Calculated properties

BaSrMgAs2 [Cmc21] / GGA-PBEsol / volume of the conventional unit cell 592.1 Å³ / number of formula units Z 4
ordered Al0.625In0.25Ga0.125As [I-4m2] / r2SCAN+D3(BJ)-ATM / volume of the conventional unit cell (32 atoms) 763.9 Å³
ZnPbS2 [I-42d] / GGA-PBEsol / volume of the conventional unit cell 360.1 Å³ / number of atoms in the cell 16
fluorite-type CoSi2 [Fm-3m] / MACE-MPA-0 (a learned potential that was trained on PBE), at its own relaxed structure and not DFT's / volume of the conventional unit cell 155.6 Å³ / number of formula units Z 4
Co2Ru4Ge2Si [Amm2] / r²SCAN / volume of the conventional unit cell 237.8 Å³ / number of formula units Z 2
MgAc2SiN4 [P21/m] / r2SCAN+rVV10 / volume of the conventional unit cell (16 atoms) 236.5 Å³
NpMn2Si2 [Immm] / r²SCAN / volume of the conventional unit cell 167.1 Å³ / number of atoms in the cell 10
beta-tin [I41/amd] / GFN1-xTB (tight binding) / volume of the conventional unit cell 88.91 Å³ / number of atoms in the cell 4
ordered W0.5Mo0.5Se1.5Te0.5 [P3m1] / PET-OMat-S+D3(BJ) (machine-learned potential) / volume of the conventional unit cell (6 atoms) 125.6 Å³ / volume per atom 20.94 Å³
zinc-blende BP [F-43m] / MS2 / volume of the conventional unit cell 92.48 Å³ / number of atoms in the cell 8 / volume per atom 11.56 Å³
CaGeO3 [R-3c] / PBE+D3(BJ) / volume of the conventional unit cell (hexagonal axes) 436.8 Å³ / number of atoms in the cell 30
ordered CaZr0.5Ti0.5O3 [Fm-3m] / TPSS / volume of the conventional unit cell (40 atoms) 512.7 Å³